Calculated properties

Formula  Symmetry  Case  experiment  Theory  Result
La₂FeVO₆  No. 14  -  -  r2SCAN+U  density 6.55 g/cc; E_hull (compound itself excluded from the hull) 6 meV atom⁻¹
CuScSnTe₃  No. 63  -  -  r2SCAN+rVV10  closest Cu–Te contact distance 2.60 Å; closest Sc–Te contact distance 2.93 Å; closest Sn–Te contact distance 3.20 Å
Sc₄NiRh₂Pd  No. 166  -  -  DFT (r2SCAN)  avg. Im ε_inter for λ from 800 to 2500 nm 22
Ba₈Sr₂Zn  No. 71  -  -  DFT (r2SCAN)  density of states at the Fermi level 0.80 per eV per atom
Al(TeO3)F  P21/c  holes  -  HSE06 + spin-orbit coupling  Seebeck coefficient S at T = 600 K and doping concentration 1e+18 cm⁻³ 722 μV K⁻¹; Seebeck coefficient S at T = 600 K and doping concentration 1e+19 cm⁻³ 523 μV K⁻¹; Seebeck coefficient S at T = 600 K and doping concentration 1e+20 cm⁻³ 327 μV K⁻¹; Seebeck coefficient S at T = 600 K and doping concentration 1e+21 cm⁻³ 147 μV K⁻¹
CaNi₄Sn₁₂  No. 204  -  -  DFT (r2SCAN)  B0 76 GPa
Si₂ON₂  No. 36  -  shear modulus = 100 GPa (ceramic, extrapolated to zero porosity, MgO additive, ultrasonic phase comparison), Young's modulus = 220 GPa (ceramic, hot-pressed), Poisson's ratio = 0.2 (ceramic, hot-pressed)  PBE0  isotropic shear modulus 102 GPa; isotropic modulus of elasticity E 248 GPa; Poisson coefficient ν in the isotropic approximation 0.214; C11 337 GPa; C12 90.7 GPa; C13 58.4 GPa
LuHCl  R-3m  sheet, 1 layer  -  rVV10  cleavage energy 0.30 J/m2
scheelite-type LuVO₄  -  O self-interstitial  -  r2SCAN with HSE06 band edges  full width at half maximum of the emission band at room temperature for hole capture at charge -2 0.63 eV
Ca₂MnAs₂  No. 36  -  -  DFT (r2SCAN)  theoretical smallest valence-to-conduction band separation at the same k-point 1.55 eV
anatase (TiO₂)  -  Nb incorporated on the Ti sublattice paired with F incorporated on the O sublattice  -  hybrid DFT (HSE06)  binding energy Eb (isolated defects minus complex) for Fermi level at the host's own trapped hole's level -0.20 eV; binding energy Eb (isolated defects minus complex) for EF = Ev + Eg/2 -0.20 eV; binding energy Eb (isolated defects minus complex) for n-type limit, EF = Ec -0.20 eV; binding energy Eb (isolated defects minus complex) for neutral defects -0.20 eV
Y₁₀In₃Sn₃  No. 189  -  -  DFT (r2SCAN)  logarithmic volume derivative of the magnetic moment 0.23; bulk modulus (K) 60.0 GPa